DFT results

## La$_{2}$Pt$_{8}$B in Amm2
DFT-r2SCAN results
elastic constant (C44): 41.7 GPa
elastic constant (C55): 55.7 GPa
elastic constant (C66): 101 GPa

## olivine-type Mn$_{2}$SnSe$_{4}$
r2SCAN+rVV10 results
elastic constant (C11): 78.5 GPa
elastic constant (C12): 35.4 GPa
elastic constant (C13): 31.9 GPa
elastic constant (C22): 77.2 GPa
elastic constant (C23): 31.0 GPa
elastic constant (C33): 118 GPa

## Ca$_{5}$Ga$_{4}$ in C2/m
DFT-r2SCAN results
elastic constant (C46): 3.6 GPa

## Mn3O(SeO3)3 in C2/m
r2SCAN+U results
elastic constant (C11): 49.9 GPa
elastic constant (C12): 32.4 GPa
elastic constant (C13): 20.7 GPa
elastic constant (C22): 118 GPa
elastic constant (C23): 47.7 GPa
elastic constant (C33): 82.8 GPa

## MnMo2O8 in P-1
r2SCAN+U+rVV10 results
elastic constant (C11): 126 GPa
elastic constant (C12): 46.0 GPa
elastic constant (C13): 15.3 GPa
elastic constant (C22): 219 GPa
elastic constant (C23): 16.6 GPa
elastic constant (C33): 37.7 GPa

## TiPt$_{4}$ in P4/mmm
DFT-r2SCAN results
elastic constant (C11): 358 GPa
elastic constant (C12): 211 GPa
elastic constant (C13): 203 GPa
elastic constant (C33): 359 GPa
elastic constant (C44): 120 GPa
elastic constant (C66): 141 GPa

## V7Se12 in C2/m
r2SCAN+rVV10 results
elastic constant (C46): -0.6 GPa

## LaRhIrSi$_{2}$ in I-4m2
DFT-r2SCAN results
elastic constant (C11): 286 GPa
elastic constant (C12): 123 GPa
elastic constant (C13): 87.7 GPa
elastic constant (C33): 172 GPa
elastic constant (C44): 109 GPa
elastic constant (C66): 136 GPa

## CoC4N6 in Pnnm
DFT-r2SCAN results
elastic constant (C11): 8.3 GPa
elastic constant (C12): 8.1 GPa
elastic constant (C13): 12.7 GPa
elastic constant (C22): 23.0 GPa
elastic constant (C23): 24.6 GPa
elastic constant (C33): 145 GPa

## MgCr$_{3}$(SO$_{4}$)$_{6}$ in R3
r2SCAN+U results
elastic constant (C15): -0.9 GPa

## V2Fe3Zn in P4/mmm
DFT-r2SCAN results
elastic constant (C11): 213 GPa
elastic constant (C12): 77.9 GPa
elastic constant (C13): 88.5 GPa
elastic constant (C33): 244 GPa
elastic constant (C44): 81.5 GPa
elastic constant (C66): 132 GPa

## C$_{24}$H$_{26}$N$_{4}$Ni$_{2}$O$_{16}$ in P-1
r2SCAN+rVV10 results
elastic constant (C11): 36.9 GPa
elastic constant (C12): 17.1 GPa
elastic constant (C13): 22.2 GPa
elastic constant (C22): 18.8 GPa
elastic constant (C23): 15.3 GPa
elastic constant (C33): 57.7 GPa

## Sr$_{2}$Co(PO$_{4}$)$_{2}$ in P2$_{1}$/c
r2SCAN+U results
elastic constant (C11): 142 GPa
elastic constant (C12): 46.0 GPa
elastic constant (C13): 59.0 GPa
elastic constant (C22): 111 GPa
elastic constant (C23): 51.6 GPa
elastic constant (C33): 134 GPa

## SiPN$_{3}$ in P2$_{1}$
DFT-r2SCAN results
elastic constant (C46): -6.1 GPa

## Mg6Pd5As in Immm
DFT-r2SCAN results
elastic constant (C11): 149 GPa
elastic constant (C12): 92.8 GPa
elastic constant (C13): 48.6 GPa
elastic constant (C22): 106 GPa
elastic constant (C23): 84.5 GPa
elastic constant (C33): 150 GPa

## C$_{12}$H$_{22}$CaO$_{14}$ in C2
r2SCAN+rVV10 results
elastic constant (C44): 7.2 GPa
elastic constant (C55): 7.2 GPa
elastic constant (C66): 21.4 GPa
elastic constant (C15): -4.4 GPa
elastic constant (C25): -1.2 GPa
elastic constant (C35): -4.7 GPa